Computed values

## Co3Si (space group No. 63)
DFT-r2SCAN results
magnetic moment on the silicon atom: -0.05 Bohr magnetons

## Sc2Mn3Co (space group No. 12)
DFT-r2SCAN results
magnetic moment on the scandium atom: -0.29 Bohr magnetons
magnetic moment on the cobalt atom: 0.56 Bohr magnetons

## NiRhPtSn (space group No. 216)
DFT-r2SCAN results
magnetic moment on the nickel atom: 0.59 Bohr magnetons
magnetic moment on the rhodium atom: -0.13 Bohr magnetons
magnetic moment on the platinum atom: -0.04 Bohr magnetons

## MnIr2Al4 (space group No. 166)
DFT-r2SCAN results
magnetic moment on the manganese atom: 3.51 Bohr magnetons
magnetic moment on the iridium atom: 0.03 Bohr magnetons